Calculated properties

* MoReS4 (space group Pmma): PBE+D3(BJ) unit cell volume 204.2 Å³, number of formula units Z 2, volume per atom 17.02 Å³
* 8H-ZnS (space group P63mc): PET-OMAD-S (machine-learned potential) unit cell volume 307.5 Å³, number of formula units Z 8
* Ca3SiSe (space group P3m1): r²SCAN+SOC unit cell volume 143.5 Å³, number of formula units Z 1
* HfSiO4 (space group P-3m1): RPBE unit cell volume (Z = 2) 276.1 Å³, volume per atom 23.01 Å³
* BaPd6As4 (space group P-6m2): r2SCAN meta-GGA unit cell volume (Z = 1) 194.8 Å³
* ZnWN2 (space group P3m1): r2SCAN meta-GGA unit cell volume (Z = 2) 81.68 Å³, volume per atom 10.21 Å³
* Ruddlesden-Popper La2CoO4 (space group I4/mmm): PET-OMat-S (machine-learned potential) unit cell volume (Z = 2) 191.4 Å³, volume per atom 13.67 Å³
* NiS (space group P42/mmc): DFT (PBEsol) unit cell volume 61.08 Å³, number of formula units Z 2
* C15 ZrCr2 (space group Fd-3m): mBEEF unit cell volume 348.9 Å³, number of formula units Z 8, volume per atom 14.54 Å³
* RuPtNi2 (space group I-4m2): r2SCAN meta-GGA unit cell volume 99.59 Å³, number of atoms in the cell 8
* MgCuO2 (space group Pmn21): DFT (PBE) (remark: doubtful) unit cell volume 97.34 Å³, number of formula units Z 2
* Al4As3P (space group P-43m): DFT (PBEsol) unit cell volume (8 atoms) 178.2 Å³